First-principles data

| formula | space group | theory | result |
|---|---|---|---|
| Cd3AsI2Cl | Pm, no. 6 | r2SCAN+rVV10 | me*[010] 0.15 mₑ; electron effective mass at 2° from [10−1] 0.18 mₑ; [101]-direction electron mass 0.21 mₑ |
| K2PtCl3F | Amm2, no. 38 | r2SCAN+rVV10 | me*[010] 0.50 mₑ; effective electron mass in the c direction 0.89 mₑ; effective mass of electrons along the crystallographic a axis 6.1 mₑ |